Simulation summary

RaNi₃V₂O₁₀H₂ (space group R3̄m, #166)
functional: r²SCAN+U
average Bader charge of Ra: 1.73 e
average Bader charge of Ni: 1.38 e
average Bader charge of V: 2.27 e
average Bader charge of O: -1.17 e
average Bader charge of H: 0.64 e

HoSmCl₃ (space group C2/m, #12)
functional: r²SCAN+rVV10
volume per atom: 26 Å³ per atom

RhAuO₂ (space group R3̄m, #166)
functional: TASK
average electron effective mass: 0.54 m₀

Ni₃Nd₄O₁₀ (space group P2₁/c, #14)
functional: hybrid DFT (HSE06)
remark: 4f levels left out
calculated spin-resolved band gap (one channel): 4.03 eV

Cu₂Y₂P₃ (space group C2/m, #12)
functional: DFT (r2SCAN)
average Bader charge of Y: 1.78 e
average Bader charge of Cu: 0.18 e
average Bader charge of P: -1.31 e

Sn₂Zr₉Hf (space group P4/mmm, #123)
functional: DFT (r2SCAN)
resistivity × MFP, worst axis: 18.8 ×10⁻¹⁶ Ω m²

CuCaAs (space group Pnma, #62)
functional: DFT (r2SCAN)
volume per atom: 19 Å³ per atom

WC-type NbN
functional: DFT (r2SCAN)
αa (300 K): 4.6 ppm/°C
αb (300 K): 4.6 ppm/°C
c-axis CTE at room temperature: 4.1 ppm/°C
observed: NbN (fcc, Fm-3m): linear thermal expansion coefficient 10.1 10⁻⁶/K